* lanthanum manganese scandium selenide (La2MnScSe5) (space group Cmc2_1, No. 36): r²SCAN energy above hull 51 meV/atom, cohesive energy 5.00 eV/atom, states at Fermi level 0.48 per eV per atom, unenhanced Sommerfeld coefficient 10.08 mJ/(mol K²), density 5.76 g/cm³
* RuZn5 intermetallic (space group Cmmm, No. 65): r²SCAN energy above hull 66 meV/atom, cohesive energy 2.37 eV/atom, states at Fermi level 0.34 per eV per atom, unenhanced Sommerfeld coefficient 4.74 mJ/(mol K²), density 8.67 g/cm³
* NiRhPt intermetallic (space group Cmcm, No. 63): r²SCAN energy above hull 39 meV/atom, cohesive energy 5.31 eV/atom, states at Fermi level 1.06 per eV per atom, unenhanced Sommerfeld coefficient 7.50 mJ/(mol K²), density 14.73 g/cm³, formation energy with spin-orbit coupling -0.048 eV/atom
* strontium manganese germanide (SrMnGe2) (space group P2_1/m, No. 11): r²SCAN energy above hull 84 meV/atom, cohesive energy 3.65 eV/atom, states at Fermi level 0.33 per eV per atom, unenhanced Sommerfeld coefficient 3.08 mJ/(mol K²), density 5.35 g/cm³
* cerium titanium antimonide (Ce3TiSb5) (space group P6_3/mcm, No. 193): r2SCAN+rVV10 energy above hull 0.0 meV/atom, cohesive energy 4.64 eV/atom, states at Fermi level 0.57 per eV per atom, unenhanced Sommerfeld coefficient 12.06 mJ/(mol K²), density 7.47 g/cm³, formation energy with spin-orbit coupling -1.099 eV/atom
* TiIrTe4 (space group P2/m): r2SCAN+rVV10 energy above hull 98 meV/atom, cohesive energy 4.24 eV/atom, states at Fermi level 0.48 per eV per atom, unenhanced Sommerfeld coefficient 6.84 mJ/(mol K²), density 7.75 g/cm³, formation energy with spin-orbit coupling -0.482 eV/atom
* Sr2PtGa3 intermetallic (space group P6_3/mmc, No. 194): r²SCAN energy above hull 84 meV/atom, cohesive energy 3.64 eV/atom, states at Fermi level 0.31 per eV per atom, unenhanced Sommerfeld coefficient 4.38 mJ/(mol K²), density 7.45 g/cm³, formation energy with spin-orbit coupling -0.671 eV/atom
* PdAu intermetallic (space group Pmma, No. 51): r²SCAN energy above hull 28 meV/atom, cohesive energy 3.84 eV/atom, states at Fermi level 0.56 per eV per atom, unenhanced Sommerfeld coefficient 2.64 mJ/(mol K²), density 15.52 g/cm³, formation energy with spin-orbit coupling -0.093 eV/atom
* Fe2Ni9Pd intermetallic (space group P4/mmm, No. 123): r²SCAN energy above hull 24 meV/atom, cohesive energy 4.68 eV/atom, states at Fermi level 0.69 per eV per atom, unenhanced Sommerfeld coefficient 19.7 mJ/(mol K²), density 9.28 g/cm³
* LaMg2Ag3 (space group P4/mmm): r²SCAN energy above hull 63 meV/atom, cohesive energy 2.86 eV/atom, states at Fermi level 0.51 per eV per atom, unenhanced Sommerfeld coefficient 7.20 mJ/(mol K²), density 6.80 g/cm³
* La2Pd3GaAs4 (space group P-4m2): r²SCAN energy above hull 133 meV/atom, cohesive energy 4.35 eV/atom, states at Fermi level 0.47 per eV per atom, unenhanced Sommerfeld coefficient 11.1 mJ/(mol K²), density 7.95 g/cm³
* MgRhAuZn intermetallic (space group F-43m, No. 216): r²SCAN energy above hull 68 meV/atom, cohesive energy 3.47 eV/atom, states at Fermi level 0.54 per eV per atom, unenhanced Sommerfeld coefficient 5.12 mJ/(mol K²), density 10.84 g/cm³, formation energy with spin-orbit coupling -0.464 eV/atom
* YRh2Sn4 intermetallic (space group Pnma, No. 62): r²SCAN energy above hull 11 meV/atom, cohesive energy 4.63 eV/atom, states at Fermi level 0.28 per eV per atom, unenhanced Sommerfeld coefficient 4.55 mJ/(mol K²), density 8.72 g/cm³, formation energy with spin-orbit coupling -0.618 eV/atom
* KRh2SbAs (space group I4mm, No. 107): r²SCAN energy above hull 0.0 meV/atom, cohesive energy 4.07 eV/atom, states at Fermi level 0.30 per eV per atom, unenhanced Sommerfeld coefficient 3.55 mJ/(mol K²), density 6.27 g/cm³, formation energy with spin-orbit coupling -0.636 eV/atom
* dihafnium sulfide (Hf2S) (space group P6_3/mmc, No. 194): r²SCAN energy above hull 0.0 meV/atom, cohesive energy 6.40 eV/atom, states at Fermi level 0.37 per eV per atom, unenhanced Sommerfeld coefficient 2.61 mJ/(mol K²), density 11.11 g/cm³, formation energy with spin-orbit coupling -1.170 eV/atom [measured: density = 11 g/cm³ (x-ray)]
* Y2InAl intermetallic (space group Amm2, No. 38): r²SCAN energy above hull 52 meV/atom, cohesive energy 4.09 eV/atom, states at Fermi level 0.62 per eV per atom, unenhanced Sommerfeld coefficient 5.84 mJ/(mol K²), density 4.93 g/cm³
* Ca2LaNi intermetallic (space group Amm2, No. 38): r²SCAN energy above hull 65 meV/atom, cohesive energy 3.25 eV/atom, states at Fermi level 0.78 per eV per atom, unenhanced Sommerfeld coefficient 7.36 mJ/(mol K²), density 3.52 g/cm³
* calcium copper silicide (Ca3Cu4Si2) (space group C2/m, No. 12): r²SCAN energy above hull 50 meV/atom, cohesive energy 3.76 eV/atom, states at Fermi level 0.34 per eV per atom, unenhanced Sommerfeld coefficient 7.20 mJ/(mol K²), density 4.08 g/cm³
* palladium zirconium germanide (Pd2ZrGe) (space group Cmcm, No. 63): r²SCAN energy above hull 90 meV/atom, cohesive energy 5.20 eV/atom, states at Fermi level 0.61 per eV per atom, unenhanced Sommerfeld coefficient 5.72 mJ/(mol K²), density 9.37 g/cm³
* ZrTa2Al4 (space group I4/mmm): r²SCAN energy above hull 28 meV/atom, cohesive energy 5.56 eV/atom, states at Fermi level 0.23 per eV per atom, unenhanced Sommerfeld coefficient 3.78 mJ/(mol K²), density 7.64 g/cm³, formation energy with spin-orbit coupling -0.423 eV/atom
* NbV2WMo5 intermetallic (space group Cmc2_1, No. 36): r²SCAN energy above hull 44 meV/atom, cohesive energy 5.85 eV/atom, states at Fermi level 0.54 per eV per atom, unenhanced Sommerfeld coefficient 11.43 mJ/(mol K²), density 10.32 g/cm³, formation energy with spin-orbit coupling -0.076 eV/atom
* barium zinc germanide (Ba2Zn2Ge) (space group C2/m, No. 12): r²SCAN energy above hull 75 meV/atom, cohesive energy 2.58 eV/atom, states at Fermi level 0.50 per eV per atom, unenhanced Sommerfeld coefficient 5.85 mJ/(mol K²), density 5.12 g/cm³
* Zr6RuIn intermetallic (space group R-3, No. 148): r²SCAN energy above hull 80 meV/atom, cohesive energy 5.60 eV/atom, states at Fermi level 1.04 per eV per atom, unenhanced Sommerfeld coefficient 19.68 mJ/(mol K²), density 7.33 g/cm³
* Mg2Pd8In intermetallic (space group C2/m, No. 12): r²SCAN energy above hull 18 meV/atom, cohesive energy 4.01 eV/atom, states at Fermi level 0.32 per eV per atom, unenhanced Sommerfeld coefficient 8.2 mJ/(mol K²), density 9.85 g/cm³